Computed values

Formula & Space group & Theory & Remark & Net moment per formula unit [μB] \\
\hline
triclinic Sc11V4O25 & P1, No. 1 & r2SCAN+U & the magnetic order is undecided & 3.00 \\
orthorhombic Zr2VRu3Si3 & Amm2, No. 38 & DFT-LDA & another spin order may be lower & 0.53 \\
tetragonal GdBi2O4F & P4/mmm, No. 123 & r2SCAN meta-GGA & - & 0.00 \\
tetragonal Mn2NiAuSb2 & P-4m2, No. 115 & r2SCAN meta-GGA & - & 9.02 \\
rhombohedral LaGeSe3 & R-3, No. 148 & HSE06+D3 & - & 0.00 \\
monoclinic C4H14Br2N2NiO6 & P21/c, No. 14 & r2SCAN+U+rVV10 & - & 2.00 \\
Sr6Si2O9Te & Fm-3m & HSE06 hybrid DFT & - & 0.00 \\
orthorhombic LaGe & Cmcm, No. 63 & r2SCAN+rVV10 & - & 0.4 \\
tetragonal MgHf2ZrC2N2 & I4/mmm, No. 139 & r2SCAN meta-GGA & - & 0.00 \\
tetragonal Be2PdSe2S & P-4m2, No. 115 & r2SCAN meta-GGA & - & 0.00 \\
cubic Ni3Pd & Fm-3m, No. 225 & r2SCAN+rVV10 & another spin order may be lower & 2.42 \\
cubic LaNi4Cd & F-43m, No. 216 & r2SCAN meta-GGA & - & 0.8 \\